{"formula": "W₂TaSi₆", "sg": "C222, No. 21", "xc": "r2SCAN", "shear modulus [GPa]": 169, "Young's modulus [GPa]": 404, "Poisson ratio": 0.20, "density [g/cm³]": 9.68, "hydrostatic bulk modulus [GPa]": 221, "universal anisotropy index": 0.03}
{"formula": "Pt3Te2", "sg": "R32", "xc": "r2SCAN", "shear modulus [GPa]": 38, "Young's modulus [GPa]": 102}
{"formula": "Sn₄Ag₂Y₃", "sg": "C2/m, No. 12", "xc": "r2SCAN", "shear modulus [GPa]": 32.4, "Young's modulus [GPa]": 84.6, "Poisson ratio": 0.30, "density [g/cm³]": 7.10, "hydrostatic bulk modulus [GPa]": 70.4, "universal anisotropy index": 1.7}
{"formula": "LaSi₂P₆", "sg": "Cmc2₁, No. 36", "xc": "r2SCAN", "shear modulus [GPa]": 40.8, "Young's modulus [GPa]": 101, "Poisson ratio": 0.24, "density [g/cm³]": 3.34, "hydrostatic bulk modulus [GPa]": 64.7, "universal anisotropy index": 0.27}